DFT results

| compound | space group | method | result |
|---|---|---|---|
| orthorhombic K₂AgPbCl₅ | Cmc2₁, orthorhombic | r²SCAN+rVV10 | heat of formation -1.6 eV/atom |
| Rh2IrIn3 | Cmmm | DFT-r2SCAN | heat of formation -0.4 eV/atom |
| monoclinic AgMnO₄ | P2₁/c, monoclinic | DFT-r2SCAN | second-order elastic constant C46 -7.4 GPa |
| monoclinic Mg₂PbSnS₄ | P2/m, monoclinic | TASK | calculated direct band gap 2.039 eV |